1. tetragonal Ga3Co4Ge (P4/mmm): AM05 magnetic moment 1.47 μB per formula unit
2. rhombohedral CuCo4 (R-3m): r²SCAN (remark: another spin order may be lower) magnetic moment 7.07 μB per formula unit
3. orthorhombic PdNiSi2 (Pmc21): r²SCAN+rVV10 magnetic moment 0.00 μB per formula unit
4. orthorhombic MoZn2SrN4 (Pmn21): r²SCAN magnetic moment 0.00 μB per formula unit
5. Na3Al2H9 (P63/m): r²SCAN+rVV10 magnetic moment 0.00 μB per formula unit
6. TiTa11WSi3B14 (Pmmn): GGA-PBEsol magnetic moment 0.00 μB per formula unit
7. trigonal Mg2SrSb2 (P-3m1): r²SCAN+rVV10 magnetic moment 0.00 μB per formula unit
8. rhombohedral NaPF6 (R-3): r²SCAN+rVV10 magnetic moment 0.00 μB per formula unit
9. trigonal CrMgKF6 (P-31c): r²SCAN+U magnetic moment 3.00 μB per formula unit
10. cubic Heusler Mn3Ge (Fm-3m): LDA (VWN) (remark: doubtful; another spin order may be lower) magnetic moment 1.06 μB per formula unit
11. monoclinic Sn2V2S5Se3 (Cm): HSE06+D3(BJ) (remark: doubtful: the cells may be in different spin or electronic states, so their differences needn't come from the stated change; another spin order may be lower) magnetic moment 2.81 μB per formula unit
12. trigonal Mg3Se2S (P-3m1): r²SCAN magnetic moment 0.00 μB per formula unit
13. tetragonal CdNi2Co (P4/mmm): MS-B86bl (remark: another spin order may be lower) magnetic moment 2.87 μB per formula unit
14. Cr3VAl4 (P4/mmm): PBEsol+SOC (remark: another spin order may be lower) magnetic moment 8.72 μB per formula unit
15. IrNiPd4 (Amm2): GGA-PBEsol (remark: another spin order may be lower) magnetic moment 1.93 μB per formula unit
16. orthorhombic AlGe2As (P2221): r²SCAN+rVV10 magnetic moment 0.00 μB per formula unit